cubic YH2(110)/monoclinic As2Te3(001) by r²SCAN+rVV10 -> minimum interfacial distance 2.72 Å, interface dipole potential step ΔV -2.35 eV
AlGeP (space group P3m1), Al vacancy, site 1a at 0 0 0 by r²SCAN with HSE06 band edges (remark: further charges may be stable) -> ZPL position for hole capture by a center of charge -1 0.74 eV, lattice relaxation energy for hole capture by the -1 charge state 0.24 eV, ⟨ħω⟩ (h⁺ capture, initial q = -1) 21 meV, lower bound to the Huang-Rhys S factor for hole capture at a centre in charge state -1 11.7, classical barrier for nonradiative hole capture in charge state -1 0.25 eV, vertical emission energy for radiative hole capture by the -1 state 0.49 eV
trigonal Cd2PbAs2 (space group P-3m1) by r²SCAN+rVV10 -> As quadrupolar coupling magnitude 0.352 MHz, position of the highest-frequency peak in the arsenic NQR spectrum 0.176 MHz
Ra2MgB6O12 (space group R-3) by r²SCAN -> energy above hull (E_hull) 0.0 meV atom⁻¹, cohesive energy (E_coh) 6.45 eV/atom, density 4.86 g/cm³, ΔE_f with SOC -2.837 eV/atom
LaSiP3 (space group P21/c), As on P's site, site 4e at 0.32 0.71 0.74, in the growth that favours it most by r²SCAN with HSE06 band edges -> defect formation energy at mid-gap 0.00 eV
R-3c Cr2O3(01-12) on P3221 SiO2(10-10) by r²SCAN+rVV10 -> minimum interfacial distance 1.66 Å
tetragonal Mn2RuGa3 (space group P4/mmm) by LDA (VWN) -> net spin moment 0.88 μB/atom
tetragonal Rb2PoI6 (space group I4/m) by LAK -> conduction-band effective mass 0.54 m_0
tetragonal BaSrCaAg (space group P4mm) by r²SCAN -> cohesive energy (E_coh) 2.31 eV/atom, density 3.75 g/cm³
SbS2 (space group C2/m) by AMSET without the carriers' screening of phonons (r²SCAN's bands fitted to HSE06's, with spin-orbit coupling) -> electron mobility at 900 K (AMSET) 7 cm2/V·s, AMSET-calculated power factor (PF) at 900 K, maximised over electron concentration 6.5 μW/(cm K²), Seebeck coefficient calculated with AMSET at 900 K and an electron concentration of 10¹⁹ cm⁻³ -435 uV/K, peak n-type ZT at 900 K with an assumed lattice thermal conductivity 0.48, μ_e (AMSET, 900 K, second-best axis) 5 cm2/V·s, inverse electron lifetime due to polar phonons in the impurity-free crystal at 900 K 383.2 per ps
orthorhombic LaYInSn (space group Amm2) by r²SCAN -> interband part of Im ε(ω) at a photon energy of 0.5 eV 24, interband part of Im ε(ω) at a photon energy of 0.75 eV 18, interband part of Im ε(ω) at a photon energy of 1 eV 15, interband part of Im ε(ω) at a photon energy of 1.25 eV 13, interband part of Im ε(ω) at a photon energy of 1.5 eV 14, interband part of Im ε(ω) at a photon energy of 2 eV 18
GaSiTe3 (space group C2/m) by r²SCAN+rVV10 -> energy above hull (E_hull) 102 meV atom⁻¹, cohesive energy (E_coh) 3.21 eV/atom, density 5.18 g/cm³, ΔE_f with SOC -0.132 eV/atom
cubic Hf6Pd7Al16 (space group Fm-3m) by r²SCAN -> DOS at the Fermi level 0.22 per eV per atom
AgInS2 (space group R-3m), S 2p3/2 core level by HSE -> E_B referred to the valence-band maximum (VBM) 160.30 eV
monoclinic Sn2ZrTiS4Se4 (space group C2/m) by rVV10 (remark: without LO-TO splitting) -> highest Γ-point phonon frequency 297 1/cm
tetragonal CoNi8 (space group I4/mmm) by r²SCAN + spin-orbit coupling -> net spin magnetization 0.94 T